Ba₂Cu₂Se₃ (space group C2/m) by r2SCAN meta-GGA -> crystal density 5.92 g/cm³, energy relative to competing phases 62 meV atom⁻¹, E_coh 4.15 eV atom⁻¹
Ba₂MoO₃F₄ (space group Cc), holes by r²SCAN + SOC (remark: The holes are so heavy that they may hop rather than move in bands, which the calculation assumes) -> Seebeck coefficient S at T = 900 K and doping concentration 1e+18 cm⁻³ 843 μV K⁻¹, Seebeck coefficient S at T = 900 K and doping concentration 1e+19 cm⁻³ 644 μV K⁻¹, Seebeck coefficient S at T = 900 K and doping concentration 1e+20 cm⁻³ 446 μV K⁻¹, Seebeck coefficient S at T = 900 K and doping concentration 1e+21 cm⁻³ 246 μV K⁻¹
CrNi₉In₂ (space group P4/mmm) by r2SCAN meta-GGA -> DOS at the Fermi level 0.88 per eV per atom
Cs₂SnTe₃ (space group P-1) by r²SCAN+rVV10 -> mean Bader charge on cesium atoms 0.78 e, mean Bader charge on tin atoms 0.80 e, mean Bader charge on tellurium atoms -0.79 e
CoAu2AgIn (space group P3m1) by GGA-PBEsol -> lowest zone-center optical phonon frequency (negative if imaginary) 63.64 cm⁻¹
Sr5Mn4O10(CO3) (space group Pm) by r²SCAN+U -> crystal density 4.96 g/cm³
KNi₃AlSi₃O₁₀(OH)₂ (space group P1) by r²SCAN+U -> E_hull 0.0 meV atom⁻¹, crystal density 3.48 g/cm³
BaPdAg₂In₄ (space group R-3m), (10-10) surface, 4.0 Å film by r2SCAN meta-GGA -> average nearest-neighbor distance ⟨dNN⟩ 2.814 Å, slab thickness between the outermost nuclei 5.051 Å, smallest interatomic separation 2.626 Å
FeGaRuO6 (space group P-31c) by r²SCAN+U -> single-crystal elastic constant C11 347 GPa, single-crystal elastic constant C12 160 GPa, single-crystal elastic constant C13 127 GPa, single-crystal elastic constant C33 245 GPa, single-crystal elastic constant C44 92.5 GPa, single-crystal elastic constant C15 -4.7 GPa
Li₂EuSiO₄ (space group P3₁21) by r2SCAN meta-GGA -> electron eff. mass (ab plane) 0.66 m₀, electron effective mass along the c axis 0.71 m₀
Zr₂TaIn (space group P4/mmm) by r2SCAN meta-GGA -> DOS at the Fermi level 0.89 per eV per atom
Mn₃CuC (space group Pm-3m) by r2SCAN meta-GGA -> maximum magnetic moment on an individual atom 3.10 μ_B, volume magnetization μ0M 0.00 T, abs((N_↑ − N_↓)/(N_↑ + N_↓)) at EF 0.00 %, ferromagnetic stabilization energy relative to the lowest competing magnetic order -5 meV per magnetic atom
L12 Fe₃Ga, +1% biaxial strain in the (001) plane by HSE06 hybrid DFT -> lowest zone-center optical phonon frequency (negative if imaginary) 191.7 cm⁻¹
verbeekite (PdSe₂) by r2SCAN meta-GGA -> frequency-pressure slope of the highest phonon mode 3.6 cm-1/GPa, mode Grüneisen parameter γ of the highest optical phonon 0.76, smallest Gruneisen parameter of phonon modes at 50 cm-1 and above -0.59, B 49 GPa
Sn₃SiGe₄ (space group Amm2), +0.5% biaxial strain in the (100) plane by optB88-vdW -> average DOS within approximately ±0.2 eV of the Fermi level 0.086 states/eV per atom
Cu₂B₂SeS₃ (space group C2), (30-1) surface, terminated by S over Cu, from the bulk band edges by HSE06 hybrid DFT -> E_vac − E_VBM 5.83 eV
IrAsSe (space group R-3) by G0W0 with spin-orbit coupling -> theoretical E_gap 1.24 eV
Ta3PtN (space group Pm-3m) by BEEF-vdW -> bulk elastic modulus 253 GPa
CrFeCoSi (space group F-43m) by r2SCAN meta-GGA -> plasma frequency 2.34 eV, root mean square (RMS) electron velocity on the Fermi surface 2.18 ×10⁵ m/s, product of electrical resistivity ρ and carrier mean free path λ 21.7 ×10⁻¹⁶ Ω m², transport spin polarisation 100 %
AgGeSiP₃ (space group Cm), point defect Si_Ge, in the growth that favours it most by r²SCAN with HSE06 band edges (remark: Its formation energy is below zero at every Fermi level, so either the crystal takes up this defect in bulk, or a competing phase that would limit it isn't listed) -> formation energy (EF = Eg/2) -0.13 eV
Cmcm VB(010) on Pm-3n V3Sb(100) by r²SCAN+rVV10 -> work of separation (WoS) 4.80 J/m², minimum distance across the interface d_min 2.23 Å, ΔΦ (VB relative to V₃Sb) 0.0423 eV
Fe₄Pt₅ (space group I4/mmm) by r2SCAN meta-GGA -> absorption cross section per unit volume of a small sphere in water from 400 to 700 nm 11 μm²/μm³, absorption cross section per unit volume of a small sphere in water from 700 to 1350 nm 3.9 μm²/μm³
RbSH (space group R3m) by r²SCAN+rVV10 shifted to the HSE06 gap -> E_onset (direct absorption, α = 1/μm) 4.32 eV, theoretical excess of the optical onset over the energy gap 0.02 eV, E_onset (direct absorption, α = 10/μm) 5.18 eV, absorption coefficient at 589 nm from direct transitions 0.00 per μm, maximum theoretical PV efficiency for a 0.5-micrometer-thick absorber (direct absorption only) 0.0 %
Ag₅Si₂Te₇ (space group C2) by r²SCAN+rVV10 -> mean Bader charge on silver atoms 0.14 e, mean Bader charge on silicon atoms 0.85 e, mean Bader charge on tellurium atoms -0.35 e
Na3Pd3Cd2 (space group P-62m) by r2SCAN meta-GGA -> Vzz at the Na nucleus -1.42 ×10²¹ V/m², Na-site field-gradient asymmetry parameter 0.68, magnitude of e²qQ/h at the Na site 3.57 MHz, highest pure quadrupole resonance frequency of sodium 1.92 MHz, Vzz at the Pd nucleus -7.44 ×10²¹ V/m², Pd-site field-gradient asymmetry parameter 0.49
zinc-blende CdSe by HSE06+D3 -> formation energy per atom -0.69 eV atom⁻¹ [experiment: CdSe (α, P63mc): formation enthalpy = -136.6 kJ/mol, or -0.7079 eV/atom (298.15 K, emf)]
SrVF₇ (space group P2₁/m) by r2SCAN meta-GGA -> modulus of rigidity 29.1 GPa, modulus of elasticity in tension 74.6 GPa, Poisson's ratio (μ) 0.28, crystal density 4.09 g/cm³, bulk modulus B 56.1 GPa, universal anisotropy 0.44
WSb₃(PO₄)₆ (space group R3) by HSE06 hybrid DFT -> theoretical E_gap 1.14 eV
TiP4 (space group C2/c) by r2SCAN meta-GGA -> single-crystal elastic constant C44 29.9 GPa, single-crystal elastic constant C55 58.6 GPa, single-crystal elastic constant C66 108 GPa, single-crystal elastic constant C15 19.4 GPa, single-crystal elastic constant C25 -3.2 GPa, single-crystal elastic constant C35 27.9 GPa
SrSb5 (space group C2/m) by r²SCAN+rVV10 -> wavelength at the reflectance minimum 690 nm, reflectance at the dip 68 %
Sc5O (space group C2/c) by r²SCAN, for the best-conducting or the mean polarisation (remark: above a zero of ε1 at 0.60 eV that is too damped to count) -> lowest plasmon energy (best-conducting or mean polarization) 13.06 eV
CuMg2O3 (space group C2/m) by r2SCAN meta-GGA -> atomic volume 9.4 Å³ per atom